Calculated properties

Formula & Symmetry & Method & Volume-normalised absorption cross-section of a small spherical particle in water over 400–700 nm [μm²/μm³] & Volume-normalised absorption cross-section of a small spherical particle in water over 700–1350 nm [μm²/μm³] \\
\hline
orthorhombic In$_{4}$Hf$_{3}$Mg & Pmna & r²SCAN & 13 & 4.4 \\
monoclinic ZnAu$_{6}$PtBa$_{2}$ & C2/m & r²SCAN & 21 & 7.9 \\
tetragonal PdTh$_{2}$ & I4/mcm & r²SCAN & 13 & 2.8 \\
tetragonal Sn$_{6}$Ni$_{4}$Sr & I-42m & r²SCAN & 13 & 6.2 \\
cubic ZnAgMgCa & F-43m & r²SCAN & 40 & 1.7 \\
tetragonal Ga$_{4}$InCu$_{3}$Ca$_{2}$ & P-4m2 & r²SCAN & 24 & 4.9 \\
quadruple perovskite Mn$_{7}$NaO$_{12}$ & Im-3 & r2SCAN+U & 11 & 13 \\
orthorhombic Pt$_{3}$Pd$_{3}$Y$_{2}$ & Pmmm & r²SCAN & 9.6 & 5.8 \\